RbDy(SeO4)2 in P-3 | r2SCAN | zz component of the Rb electric-field-gradient tensor in its principal axis system: 2.88 ×10²¹ V/m² | quadrupole asymmetry parameter for rubidium: 0.00 | magnitude of the Rb quadrupole coupling constant: 9.29 MHz | frequency of the uppermost Rb NQR line: 4.65 MHz | zz component of the Se electric-field-gradient tensor in its principal axis system: -6.71 ×10²¹ V/m² | quadrupole asymmetry parameter for selenium: 0.00
C$_{9}$H$_{7}$BrN$_{2}$O$_{4}$ in No. 4 | r2SCAN+rVV10 | zz component of the Br electric-field-gradient tensor in its principal axis system: 74.5 ×10²¹ V/m² | quadrupole asymmetry parameter for bromine: 0.10 | magnitude of the Br quadrupole coupling constant: 556 MHz | frequency of the uppermost Br NQR line: 278 MHz
Ta2PdTe5 in Cmcm | r2SCAN+rVV10 | zz component of the Pd electric-field-gradient tensor in its principal axis system: 2.40 ×10²¹ V/m² | quadrupole asymmetry parameter for palladium: 0.57 | magnitude of the Pd quadrupole coupling constant: 38.4 MHz | frequency of the uppermost Pd NQR line: 10.9 MHz | zz component of the Ta electric-field-gradient tensor in its principal axis system: -8.91 ×10²¹ V/m² | quadrupole asymmetry parameter for tantalum: 0.31
Zn$_{3}$CdSe$_{4}$ in No. 215 | r2SCAN | zz component of the Cd electric-field-gradient tensor in its principal axis system: 0.00 ×10²¹ V/m² | zz component of the Zn electric-field-gradient tensor in its principal axis system: -1.32 ×10²¹ V/m² | quadrupole asymmetry parameter for zinc: 0.00 | magnitude of the Zn quadrupole coupling constant: 3.89 MHz | frequency of the uppermost Zn NQR line: 1.17 MHz | zz component of the Se electric-field-gradient tensor in its principal axis system: -3.51 ×10²¹ V/m²
SrCoPdAl5 in Imm2 | r2SCAN | zz component of the Sr electric-field-gradient tensor in its principal axis system: 6.42 ×10²¹ V/m² | quadrupole asymmetry parameter for strontium: 0.16 | magnitude of the Sr quadrupole coupling constant: 47.3 MHz | frequency of the uppermost Sr NQR line: 7.87 MHz | zz component of the Co electric-field-gradient tensor in its principal axis system: -1.12 ×10²¹ V/m² | quadrupole asymmetry parameter for cobalt: 0.74
GaAg$_{2}$Mg$_{5}$ in No. 55 | r2SCAN | zz component of the Ag electric-field-gradient tensor in its principal axis system: 1.59 ×10²¹ V/m² | quadrupole asymmetry parameter for silver: 0.27 | zz component of the Ga electric-field-gradient tensor in its principal axis system: 5.61 ×10²¹ V/m² | quadrupole asymmetry parameter for gallium: 0.16 | magnitude of the Ga quadrupole coupling constant: 23.2 MHz | frequency of the uppermost Ga NQR line: 11.6 MHz
AgMoO$_{6}$As in No. 19 | r2SCAN | zz component of the Ag electric-field-gradient tensor in its principal axis system: -5.93 ×10²¹ V/m² | quadrupole asymmetry parameter for silver: 0.40 | zz component of the Mo electric-field-gradient tensor in its principal axis system: -7.47 ×10²¹ V/m² | quadrupole asymmetry parameter for molybdenum: 0.70 | magnitude of the Mo quadrupole coupling constant: 3.98 MHz | frequency of the uppermost Mo NQR line: 1.10 MHz
LaTeCl in P4/nmm | r2SCAN+rVV10 | zz component of the La electric-field-gradient tensor in its principal axis system: -2.19 ×10²¹ V/m² | quadrupole asymmetry parameter for lanthanum: 0.00 | magnitude of the La quadrupole coupling constant: 10.9 MHz | frequency of the uppermost La NQR line: 2.34 MHz | zz component of the Te electric-field-gradient tensor in its principal axis system: -9.51 ×10²¹ V/m² | quadrupole asymmetry parameter for tellurium: 0.00
In$_{5}$NiSc$_{3}$ in No. 189 | r2SCAN | zz component of the Sc electric-field-gradient tensor in its principal axis system: -0.82 ×10²¹ V/m² | quadrupole asymmetry parameter for scandium: 0.47 | magnitude of the Sc quadrupole coupling constant: 4.35 MHz | frequency of the uppermost Sc NQR line: 0.910 MHz | zz component of the Ni electric-field-gradient tensor in its principal axis system: 1.59 ×10²¹ V/m² | quadrupole asymmetry parameter for nickel: 0.00
InNi$_{2}$Tm$_{2}$ in No. 65 | r2SCAN | zz component of the Ni electric-field-gradient tensor in its principal axis system: 5.70 ×10²¹ V/m² | quadrupole asymmetry parameter for nickel: 0.58 | magnitude of the Ni quadrupole coupling constant: 22.3 MHz | frequency of the uppermost Ni NQR line: 11.8 MHz | zz component of the In electric-field-gradient tensor in its principal axis system: -13.9 ×10²¹ V/m² | quadrupole asymmetry parameter for indium: 0.23
RhCd$_{2}$K$_{3}$O$_{6}$ in No. 12 | r2SCAN | zz component of the Cd electric-field-gradient tensor in its principal axis system: 7.85 ×10²¹ V/m² | quadrupole asymmetry parameter for cadmium: 0.08
PdMg$_{11}$La in No. 12 | r2SCAN | zz component of the La electric-field-gradient tensor in its principal axis system: 4.50 ×10²¹ V/m² | quadrupole asymmetry parameter for lanthanum: 0.58 | magnitude of the La quadrupole coupling constant: 22.4 MHz | frequency of the uppermost La NQR line: 4.64 MHz | zz component of the Pd electric-field-gradient tensor in its principal axis system: -3.02 ×10²¹ V/m² | quadrupole asymmetry parameter for palladium: 0.71